InGa$_{2}$As$_{2}$Sb [P3m1, No. 156]; r²SCAN; unit cell volume (6 atoms) 160.6 Å³
calcite-type MgCO$_{3}$; LDA; cell volume (hexagonal axes) 273.1 Å³; number of atoms in the cell 30
Y$_{12}$Ni$_{6}$Pd [Im-3, No. 204]; r²SCAN; unit cell volume 896.0 Å³; number of formula units Z 2; volume per atom 23.58 Å³
V$_{2}$C [P-3m1, No. 164]; PBEsol; cell volume (3 atoms) 31.70 Å³
Sc$_{2}$AlInSe$_{6}$ [Cm, No. 8]; r2SCAN+D3(BJ); unit-cell volume (20 atoms) 490.4 Å³
CaCoN [P4$_{2}$/mmc, No. 131]; r²SCAN; unit cell volume 89.22 Å³; number of formula units Z 2; volume per atom 14.87 Å³
Rh$_{6}$BeAl$_{5}$ [P4/mmm, No. 123]; r²SCAN; cell volume (Z = 1) 153.4 Å³
AgIn$_{2}$PSe$_{2}$ [I-4m2, No. 119]; r²SCAN; cell volume (12 atoms) 327.5 Å³
Na$_{4}$Mn$_{4}$PAs$_{3}$ [P4mm, No. 99]; PET-OMat-S (machine-learned potential); volume of the conventional unit cell 216.1 Å³; number of formula units Z 1; volume per atom 18.01 Å³
galena (PbS) [Fm-3m]; LDA; volume of the unit cell (8 atoms) 195.8 Å³; volume per atom 24.48 Å³
trigonal Te [P3121]; RPBE (remark: it relaxed far from the starting structure); cell volume V (3 atoms) 214.5 Å³
KSrSb [P4/nmm, No. 129]; r²SCAN; cell volume 265.8 Å³; number of formula units Z 2
LaY$_{2}$ScO$_{6}$ [Cm, No. 8]; MACE-MPA-0+D3(BJ) (machine-learned potential); cell volume (20 atoms) 278.9 Å³
C [Fd-3m, No. 227]; r²SCAN; unit cell volume 45.14 Å³; number of atoms in the cell 8
Sc$_{5}$InN$_{6}$ [C2/m, No. 12]; PBEsol; volume of the unit cell 272.9 Å³; number of atoms in the cell 24
PuOBr [P4/nmm, No. 129]; r²SCAN; cell volume V 131.8 Å³; number of formula units Z 2
face-centered cubic Hg; MACE-MPA-0 (machine-learned potential); volume of the unit cell (4 atoms) 119.8 Å³
AgO [P4$_{2}$/mmc, No. 131]; LDA; cell volume (Z = 2) 55.66 Å³
L12 NbZn3 [Pm-3m]; PBE; unit-cell volume 60.79 Å³; number of atoms in the cell 4; volume per atom 15.20 Å³
Li$_{3}$AgCl$_{4}$ [I-42m, No. 121]; PBEsol; cell volume 341.0 Å³; number of formula units Z 2
Ba2CuTeSe6 [I4/m]; PBEsol; cell volume (20 atoms) 554.0 Å³
WMo$_{8}$ [I4/mmm, No. 139]; r²SCAN; unit cell volume (18 atoms) 282.1 Å³; volume per atom 15.67 Å³
GeCSi$_{6}$ [Pm, No. 6]; HSE06; volume of the conventional unit cell (8 atoms) 140.6 Å³
Bi2Te3 [Pnma]; rev-vdW-DF2; conventional cell volume (20 atoms) 695.2 Å³